1. NiIr4Y5 in P4/mmm, (110) face, thickness t = 4.7 Å: r²SCAN γ_surf 1.23 J m⁻²
2. Pd4Hf3P3 in Pnma: r²SCAN average QTAIM charge of Hf 1.74 e, average QTAIM charge of Pd -0.49 e, average QTAIM charge of P -1.09 e